DFT results

Q: What does r2SCAN meta-GGA give for C₃NO₃Sc₈ in No. 166?
A: The absorption cross section per unit volume of a small sphere in water from 400 to 700 nm is 15 μm²/μm³ and the absorption cross section per unit volume of a small sphere in water from 700 to 1350 nm is 7.8 μm²/μm³.

Task: estimate the r2SCAN meta-GGA result for Al₃AuNb₂ in No. 166.
Answer: compression modulus 166 GPa

Q: What does r2SCAN+rVV10 give for AgAuBaSb₂ in No. 119?
A: The lightness in the CIE L*a*b* color space is 75, the a* is 1, the b* is -2 and the CIELAB chroma C* is 2.

Task: estimate the r2SCAN meta-GGA result for BaO₅Sr₄ in No. 12 (T/K = 300).
Answer: median mean free path of heat carriers 39 nm, median group velocity of heat-carrying phonons 2.8 km s⁻¹ and median relaxation time of heat-carrying phonons 12 ps

Q: What does r2SCAN+rVV10 give for AuCs₄I₃ in No. 65?
A: The me* is 1.10 mₑ.

Q: What does r2SCAN+U give for HfNiO₆Pt in No. 102?
A: The ΔHf is -1.7 eV atom⁻¹.

Task: estimate the r2SCAN meta-GGA result for Al₄CuGa₂La in No. 123.
Answer: C11 139 GPa, C12 54.4 GPa, C13 60.1 GPa, C33 165 GPa, C44 72.2 GPa and C66 57.1 GPa

Task: estimate the r2SCAN+D3(BJ) result for I₆InNa₂Sb in No. 146.
Answer: ΔHf -1.0 eV atom⁻¹

Q: What does r2SCAN meta-GGA give for Al₄O₃Zr₉ in No. 194?
A: The imaginary part of the dielectric constant due to interband transitions at 3 eV is 17 and the imaginary part of the dielectric constant due to interband transitions at 5 eV is 9.2.

Q: What does r2SCAN meta-GGA give for Cd₃Zr₂ in No. 139?
A: The compression modulus is 85 GPa.

Task: estimate the BLYP result for AlCu₄Mg₃ in No. 123 (using the Mg₃Rh₄Al cell parameters).
Answer: density of states within about 0.2 eV of the Fermi energy 0.266 states/eV per atom

Q: What does r2SCAN meta-GGA give for KLi₆O₆Ta in No. 166?
A: The Frohlich coupling strength for holes is 4.46, the polaron binding energy for holes is 353 meV, the polaron-renormalized hole effective mass is 6.7 mₑ and the mean longitudinal optical phonon energy is 75 meV.